With HSE06, we obtain for In3HfN4 (Pm-3m) a volume of the unit cell (Z = 1) of 101.3 Å³. With r2SCAN, we obtain for PtAu5 (C2/m) a volume of the unit cell (12 atoms) of 205.7 Å³. With r2SCAN0, we obtain for BeCd3Te4 (I-42m) a unit cell volume (16 atoms) of 498.1 Å³. With RPBE, we obtain for Pb5S4Se (I-4m2) a cell volume (20 atoms) of 796.2 Å³. With LDA, we obtain for TiSi (Cmmm) a unit-cell volume of 55.14 Å³ and a number of formula units Z of 2. Calculations on GaCsS2-mC16 with r2SCAN+rVV10 yield a cell volume V (16 atoms) of 482.6 Å³. Calculations on Au4ZrMg2Ge (P4/mmm) with OFR2 yield a unit cell volume of 143.6 Å³, a number of atoms in the cell of 8 and a volume per atom of 17.95 Å³. Calculations on SnO2 (I4/m) with r2SCAN yield a cell volume V (24 atoms) of 363.9 Å³ and a volume per atom of 15.16 Å³. With r2SCAN, we obtain for La3RhSe2 (I4/mmm) a unit cell volume (Z = 2) of 338.9 Å³. Calculations on Ca2LiAsO (P4/mmm) with PBEsol yield a cell volume V of 87.36 Å³ and a number of formula units Z of 1. Calculations on Ga2AgCo2 (P-3m1) with HSE06 (remark: doubtful) yield a volume of the conventional unit cell (5 atoms) of 82.64 Å³ and a volume per atom of 16.53 Å³. Calculations on ScTiBeSi2 (Cmcm) with r2SCAN yield a cell volume V (Z = 4) of 297.6 Å³. With r2SCAN, we obtain for Hf9Zn8N18 (P3m1) a unit-cell volume (35 atoms) of 433.7 Å³. With PBEsol, we obtain for ScPd6Sb (P4/mmm) a unit-cell volume of 124.3 Å³ and a number of formula units Z of 1. With LDA, we obtain for PbSnO2 (Cmc2_1) a unit cell volume of 271.8 Å³ and a number of formula units Z of 4. Calculations on BaBeBr4 (Pnna) with r2SCAN+rVV10 yield a volume of the unit cell of 726.5 Å³ and a number of atoms in the cell of 24. With r2SCAN, we obtain for YKS2 (R-3m) a unit cell volume (hexagonal axes, 12 atoms) of 310.5 Å³. Calculations on GaAuF5 (P4/n) with r2SCAN+D3(BJ) yield a conventional cell volume of 199.1 Å³ and a number of atoms in the cell of 14. With PBEsol, we obtain for AgGePS (R3m) a volume of the conventional unit cell (hexagonal axes, Z = 3) of 252.8 Å³ and a volume per atom of 21.06 Å³. With r2SCAN, we obtain for Pb3Eu2La3 (P6_3/mcm) a unit cell volume (16 atoms) of 568.0 Å³. With PBEsol, we obtain for RuZrHf2N4 (P-6m2) a unit cell volume of 89.16 Å³ and a number of formula units Z of 1. With PBEsol, we obtain for Na3TeF (Pm-3m) a unit-cell volume (5 atoms) of 101.8 Å³. With PBEsol, we obtain for InP2O4Br (P4/mmm) a conventional cell volume (Z = 1) of 101.9 Å³ and a volume per atom of 12.73 Å³. With r2SCAN+rVV10, we obtain for ReLi2Br5Cl (P1) (remark: not the ground state) a conventional cell volume of 222.6 Å³ and a number of formula units Z of 1.